{"compound": "C18H4Cl4N4S4", "space_group": "P-1", "method": "r2SCAN+D3(BJ)", "volume of the unit cell [Å³]": 459.0, "number of atoms in the cell": 34}
{"compound": "Rb2I3BrF2", "space_group": "I4mm", "method": "r2SCAN meta-GGA", "volume of the unit cell (Z = 2) [Å³]": 552.0}
{"compound": "Td-WSe2", "space_group": "Pmn21", "method": "optB88-vdW", "volume of the unit cell (12 atoms) [Å³]": 263.1, "volume per atom [Å³]": 21.93}
{"compound": "ruthenarsenite (RuAs)", "method": "r2SCAN meta-GGA", "volume of the unit cell [Å³]": 121.7, "number of formula units Z": 4}